Simulation summary

| Crystal | Space group | Functional | Result |
|---|---|---|---|
| Na3LiCl3I | R3m | DFT-PBEsol | unit cell volume (hexagonal axes, 24 atoms) 554.8 Å³; volume per atom 23.12 Å³ |
| SnZrS2Se2 | P2/m | PBE+D3(BJ) | unit cell volume (6 atoms) 142.0 Å³ |